Computed values

Crystal & Space group & Theory & Result \\
\hline
WOF$_{3}$ & Cmcm & rVV10 & unit cell volume 258.0 Å³; number of formula units Z 4 \\
LiO2Cl & Cmcm & PBEsol & unit cell volume 221.6 Å³; number of formula units Z 4; volume per atom 13.85 Å³ \\
YCoB4 & Imma & r2SCAN & unit cell volume (24 atoms) 228.2 Å³ \\
MoNiAl & P$\bar{6}$m2 & SevenNet-0 (machine-learned potential) & unit cell volume (Z = 1) 41.38 Å³ \\
Au1 Cl2 K1 & I4/mcm, no. 140 & r²SCAN+rVV10 & unit cell volume 425.4 Å³; number of formula units Z 4; volume per atom 26.59 Å³ \\
Mg3MnScN4 & Pmc21 & r2SCAN & unit cell volume (Z = 4) 424.8 Å³ \\
CaGaAlO$_{4}$ & P1 & HSE06 & unit cell volume 187.7 Å³; number of formula units Z 2 \\
Ag$_{3}$Hg$_{2}$In$_{3}$Se$_{8}$ & P$\bar{4}$ & r²SCAN+D4 & unit cell volume (Z = 1) 449.3 Å³ \\